DFT results

[PET-OMAD-S (machine-learned potential)] Ti2C in No. 166: unit cell volume (hexagonal axes, 9 atoms) = 116.4 Å³
[PET-MAD-S 1.6 (machine-learned potential)] AgInSe2 in No. 166: unit cell volume (hexagonal axes) = 269.5 Å³, number of atoms in the cell = 12
[DFT (r2SCAN)] Cr3GaN in P-4m2: unit cell volume = 62.70 Å³, number of formula units Z = 1
[PET-OMAD-S+D3(BJ) (machine-learned potential)] ZrGe2N4 in R3m: unit cell volume (hexagonal axes) = 465.9 Å³, number of atoms in the cell = 42